Formula & Space group & Functional & Result \\
\hline
Pb$_{16}$Ca$_{7}$Ba & Pm, monoclinic & HSE06 & conventional cell volume 768.8 Å³; number of formula units Z 1 \\
Ni$_{3}$Co$_{4}$Pt & Pmm2, orthorhombic & SevenNet-0 (machine-learned potential) & unit cell volume 92.69 Å³; number of formula units Z 1 \\